Crystal	Functional	Remark	Vibrational entropy at 300 K [k_B per atom]	Zero-point energy [meV/atom]
non-crystalline Al–Ti–Hf–O (21.8 at.% Al, 10.7 at.% Ti, 4.4 at.% Hf and 63 at.% O)	r²SCAN+rVV10	a learned potential made the glass	1.83	83.1
non-crystalline Zr–Bi–Ti–O (17.5 at.% Zr, 10.5 at.% Bi, 7 at.% Ti and 64.9 at.% O)	r²SCAN+rVV10	a learned potential made the glass	2.59	63.9